With r2SCAN+rVV10 with HSE06 band edges, we obtain for a Cl-on-O substitution in cesium peroxide (Immm) a zero phonon line (electron capture at charge 0) of 1.93 eV, a relaxation energy (electron capture at charge 0) of 0.92 eV, a mean phonon energy (electron capture at charge 0) of 27 meV, a lower bound on the Huang Rhys factor (electron capture at charge 0) of 33.6, a classical barrier to nonradiative capture (electron capture at charge 0) of 0.27 eV and an emission peak if radiative (electron capture at charge 0) of 1.00 eV.
Calculations on RbKCu2C4 (P-4m2) (at 6 GPa) with LDA yield a mean electron effective mass of 0.27 electron masses.
With GFN1-xTB (tight binding), we obtain for the indium gallium aluminum nitride InGa₃AlN₅ (R3m) a lowest optical phonon at the zone centre (negative if imaginary) of 53.94 cm⁻¹.
Calculations on an Al-on-In substitution in chromium indium selenide Cr₂InSe₄ (I4₁/amd) (substitution level 1/4) with PBEsol yield a lattice constant a of 7.579 Å, a lattice constant c of 10.73 Å, a mean distance from the doped site to its 4 nearest neighbours of 2.456 Å and a change in volume per atom of -2.089 %.
Calculations on intermetallic Y₂NiIrAl (Imm2) with r2SCAN yield a mean Bader charge (Y) of 1.60 e, a mean Bader charge (Ni) of -1.45 e, a mean Bader charge (Ir) of -2.70 e and a mean Bader charge (Al) of 0.94 e.
With r2SCAN, we obtain for the barium gold zinc germanide Ba₂Au₃ZnGe₄ (P4̄m2) an elastic constant (C11) of 108 GPa, an elastic constant (C12) of 46.4 GPa, an elastic constant (C13) of 58.8 GPa, an elastic constant (C33) of 106 GPa, an elastic constant (C44) of 37.9 GPa and an elastic constant (C66) of 28.9 GPa.
Calculations on TeSe (C2) with PET-OMAD-S (machine-learned potential) yield a formation energy of -0.02 eV per atom.
With r2SCAN, we obtain for magnesium cyanamide (R3̄m) a highest polar longitudinal frequency of 2284 cm-1.
With r2SCAN+U+rVV10, we obtain for NH4WCl6 (C2/c) a sizes of spin moments (with spin-orbit coupling, W) of 0.62 μB.
With r2SCAN, we obtain for Y2Fe2O5F2 (I41/amd) a formation energy of -2.89 eV per atom.
Calculations on Rb₆Si₁₀O₂₃ (Amm2) with r2SCAN yield a largest shear thickness coupling k2 of 0.4 %, a largest clamped film e31f of 0.11 C/m² and a largest harvesting figure of 0.2 GPa.
Calculations on ilmenite-type manganese metagermanate (R3̄) (temperature: 300) with Boltzmann equation in the hybrid HSE06 (remark: without scattering by spins) yield a mean lattice thermal conductivity in HSE06 at 300 K of 10.1 W/(m K), a lattice thermal conductivity in its worst direction at 300 K by the Boltzmann equation in HSE06 of 7.71 W/(m K) and a ratio of the best direction's lattice thermal conductivity to the worst's at 300 K by the Boltzmann equation in HSE06 of 1.47.